{"formula": "CsInF2Cl2", "sg": "P4/mmm", "xc": "PET-MAD-S 1.6 (machine-learned potential)", "unit cell volume (Z = 1) [Å³]": 151.9}
{"formula": "Cu3Te", "sg": "Pm-3m", "xc": "HSE06", "unit cell volume [Å³]": 61.62, "number of formula units Z": 1}